First-principles data

GGA-PBEsol predicts that Ga2AlP2Sb (P3m1) has a volume of the conventional unit cell (6 atoms) of 137.1 Å³.
r²SCAN gives B12Zr (Fm-3m) a unit cell volume (Z = 4) of 404.0 Å³.
r²SCAN predicts that As2SeSr4 (I-42d) has a unit cell volume of 844.5 Å³, a number of atoms in the cell of 28 and a volume per atom of 30.16 Å³.
r2SCAN+rVV10 gives AlPt4Sn3Te4 (P1) a volume of the conventional unit cell (12 atoms) of 270.4 Å³ and a volume per atom of 22.53 Å³.
r²SCAN gives N4Y5 (C2/m) a conventional cell volume (18 atoms) of 299.0 Å³.
r²SCAN predicts that CaNaP (Amm2) has a unit-cell volume (18 atoms) of 423.2 Å³.
GGA-PBEsol predicts that Cd5Se2Te4Zn (P3m1) has a cell volume V (12 atoms) of 372.5 Å³ and a volume per atom of 31.04 Å³.
r²SCAN predicts that ZrTa3Al2 (Fmm2) has a conventional cell volume (Z = 4) of 429.6 Å³ and a volume per atom of 17.90 Å³.
r2SCAN+rVV10 predicts that Au3Hf4Pb7Pt7Sc3Sn3Th3 (R3m) has a conventional cell volume (hexagonal axes, 90 atoms) of 2113 Å³ and a volume per atom of 23.48 Å³.
PET-OMat-S (machine-learned potential) predicts that RhTa2 (I4/mcm) has a volume of the unit cell (12 atoms) of 207.1 Å³.
PET-MAD-S 1.6 (machine-learned potential) predicts that Sc2AlInN4 (Cmmm) has a conventional cell volume (16 atoms) of 174.4 Å³.
r2SCAN+rVV10 gives CrMoSe4 (P-6m2) a unit cell volume of 123.5 Å³ and a number of formula units Z of 1.
r2SCANh gives Dy2MnO6Pd (P21/c) a unit-cell volume of 227.2 Å³, a number of atoms in the cell of 20 and a volume per atom of 11.36 Å³.
r2SCAN+U predicts that BaV2Si4O12 (C2/m) has a volume of the conventional unit cell of 452.2 Å³ and a number of atoms in the cell of 38.
r²SCAN gives Li6NI2Cl (I4/m) a unit-cell volume of 373.0 Å³ and a number of atoms in the cell of 20.
r²SCAN gives Hf5N6 (P-3m1) a unit-cell volume of 130.8 Å³ and a number of atoms in the cell of 11.